{"formula": "V4CTe5", "sg": "C2/m, no. 12", "xc": "r²SCAN+rVV10", "net magnetic moment μ [μB/atom]": 0.00}
{"formula": "rock salt potassium fluoride", "xc": "r²SCAN0", "net magnetic moment μ [μB/atom]": 0.00}
{"formula": "Rh2CrTe4", "sg": "C2/m, no. 12", "xc": "BEEF-vdW", "net magnetic moment μ [μB/atom]": 0.47}
{"formula": "ordered W0.5Mo0.5O3", "sg": "Amm2, no. 38", "xc": "DFT-r2SCAN", "net magnetic moment μ [μB/atom]": 0.00}
{"formula": "CdPd2Ba", "sg": "Pmmn, no. 59", "xc": "r²SCAN+rVV10", "net magnetic moment μ [μB/atom]": 0.00}
{"formula": "TaK3SeS3", "sg": "R3m, no. 160", "xc": "r²SCAN+rVV10", "net magnetic moment μ [μB/atom]": 0.00}
{"formula": "ordered PbBr0.5Cl1.5", "sg": "C2/m, no. 12", "xc": "r²SCAN+rVV10", "net magnetic moment μ [μB/atom]": 0.00}
{"formula": "In24PdAs7Se24", "sg": "P1, no. 1", "xc": "r²SCAN+rVV10", "remark": "the magnetic order is undecided", "net magnetic moment μ [μB/atom]": 0.02}
{"formula": "MnAgF4", "sg": "P21/c, no. 14", "xc": "r²SCAN+U", "net magnetic moment μ [μB/atom]": 0.67}
{"formula": "AlZn2Fe6", "sg": "C2/m, no. 12", "xc": "DFT-r2SCAN", "net magnetic moment μ [μB/atom]": 1.66}
{"formula": "ErPtBi", "sg": "F-43m", "xc": "rVV10+U", "net magnetic moment μ [μB/atom]": 1.01}
{"formula": "BiAgCuF8", "sg": "Cm, no. 8", "case": "-1.5% uniaxial strain along [100]", "xc": "DFT-HSE06", "net magnetic moment μ [μB/atom]": 0.09}